First-principles data

We ran r²SCAN on NbPd4Au (C2/m, no. 12) and found that its ρ × λ (worst axis) is 15.3 ×10⁻¹⁶ Ω m². We ran r²SCAN on Y2Ga3Sn (Pmm2, no. 25) and found that its ρ × λ (worst axis) is 25.1 ×10⁻¹⁶ Ω m². We ran r²SCAN on Ca2PtAu (Amm2, no. 38) and found that its ρ × λ (worst axis) is 29.9 ×10⁻¹⁶ Ω m². We ran r²SCAN on CaPdGa2Al4 (P4/mmm) and found that its ρ × λ (worst axis) is 19.9 ×10⁻¹⁶ Ω m². When ZrTiAu4 (P4/mmm, no. 123) is calculated with r²SCAN, the ρ × λ (worst axis) is 77.0 ×10⁻¹⁶ Ω m² and the degree of transport spin polarisation is -2 %. When La3C3Cl2 (P21/c, no. 14) is calculated with r²SCAN, the ρ × λ (worst axis) is 632 ×10⁻¹⁶ Ω m². When YSc4Zr (Amm2) is calculated with r²SCAN, the ρ × λ (worst axis) is 55.9 ×10⁻¹⁶ Ω m². We ran r²SCAN on TiCr6Mn2 (C2/m, no. 12) and found that its ρ × λ (worst axis) is 48.5 ×10⁻¹⁶ Ω m². When Pd7PtAu4 (P-1, no. 2) is calculated with r²SCAN, the ρ × λ (worst axis) is 12.8 ×10⁻¹⁶ Ω m² and the degree of transport spin polarisation is 30 %. We ran r²SCAN on Y2ZnGa9 (P4/mmm, no. 123) and found that its ρ × λ (worst axis) is 20.8 ×10⁻¹⁶ Ω m².